| Crystal | Symmetry | Method | Result |
|---|---|---|---|
| Sr₂CuGe | R3m, #160 | OFR2 | unit cell volume (hexagonal axes) 380.6 Å³; number of formula units Z 3 |
| Ba₃Zr₂SnO₉ | P4/mmm, #123 | rigid-ion Morse (force field) | unit-cell volume (15 atoms) 218.2 Å³ |
| Ru4Ni3PdP4 | P-43m | SevenNet-0 (machine-learned potential) | unit-cell volume (Z = 1) 164.1 Å³ |
| WAs | Pnma, #62 | DFT (LDA) | cell volume V 126.8 Å³; number of atoms in the cell 8 |
| Zr₂PdSb₃ | P4̄m2, #115 | MS-B86bl | volume of the unit cell 133.2 Å³; number of atoms in the cell 6 |
| Pb₇PdAl₁₆Se₁₆S₁₆ | P2, #3 | HSEsol | conventional cell volume 1334 Å³; number of atoms in the cell 56 |
| Si64O | R-3m | DFT-r2SCAN | unit cell volume (hexagonal axes, 195 atoms) 3912 Å³ |
| cubic SnO₂ | Pa3̄, #205 | PET-OMat-S (machine-learned potential) | unit cell volume 138.6 Å³; number of atoms in the cell 12 |